BeCdGe2As4 (space group I-4), +2% uniaxial strain along [001], other dimensions held | HSE06 | frequency of the lowest Γ-point optical mode (negative values denote imaginary frequencies): 74.48 cm-1
ordered BeMgSe₁.₅Te₀.₅ (space group R3m), -2% uniaxial strain along [1-100] | r2SCAN | frequency of the lowest Γ-point optical mode (negative values denote imaginary frequencies): 27.28 cm-1 | relative permittivity εr (electronic contribution, averaged over directions): 5.260 | directionally averaged long-wavelength refractive index: 2.294
RbMgSbI₆ (space group P312), at 8 GPa | PET-OMAD-S (machine-learned potential) | frequency of the lowest Γ-point optical mode (negative values denote imaginary frequencies): -49.70 cm-1
VRuNi (space group P6̄m2) | PBEsol | frequency of the lowest Γ-point optical mode (negative values denote imaginary frequencies): -129.1 cm-1
YCo₂SiAs (space group I4mm) | SevenNet-l3i5 (machine-learned potential) | frequency of the lowest Γ-point optical mode (negative values denote imaginary frequencies): 139.9 cm-1
ordered Rb₀.₅K₀.₅Ba₀.₅Sr₀.₅Br₃ (space group R3) | PBEsol | frequency of the lowest Γ-point optical mode (negative values denote imaginary frequencies): 39.33 cm-1 | relative permittivity εr (electronic contribution, averaged over directions): 2.778 | directionally averaged long-wavelength refractive index: 1.667 | signed birefringence (nε − nω): -0.009
TaB2 (space group P63/mmc) | HISS | frequency of the lowest Γ-point optical mode (negative values denote imaginary frequencies): 97.71 cm-1
InB₂N₂P (space group P3m1) | rVV10 | frequency of the lowest Γ-point optical mode (negative values denote imaginary frequencies): -68.61 cm-1